First-principles data

AgTaO3 (P-62m) / r2SCAN meta-GGA / total spin moment: 0.00 μB/formula unit
ScSbO (P4/nmm) / r2SCAN+rVV10 / total spin moment: 0.00 μB/formula unit
Co3Pd (P-6m2) / HSE06 hybrid DFT / total spin moment: 5.83 μB/formula unit
MgSb4Se7 (C2/m) / r2SCAN+rVV10 / total spin moment: 0.00 μB/formula unit
Sr16Hf7WO32 (P2/m) / PBE0 (remark: the magnetic order is undecided) / total spin moment: 2.00 μB/formula unit
CsCoCl4 (P21/c) / r2SCAN+rVV10 / total spin moment: 0.00 μB/formula unit
Cu2Zn2Ga (P3m1) / r2SCAN meta-GGA / total spin moment: 0.00 μB/formula unit
Mg4Sc5In3S16 (P1) / r2SCAN+rVV10 / total spin moment: 0.00 μB/formula unit
AcGaO3 (Pm-3m) / r2SCAN meta-GGA / total spin moment: 0.00 μB/formula unit
LaY2PdAg2 (P4/mmm) / GGA-PBEsol / total spin moment: 0.00 μB/formula unit
Cu2O(SO4) (Fddd) / HSE06 hybrid DFT / total spin moment: 0.00 μB/formula unit
H2NiO2 (P3m1) / HSE06 hybrid DFT (remark: not the ground state) / total spin moment: 2.0 μB/formula unit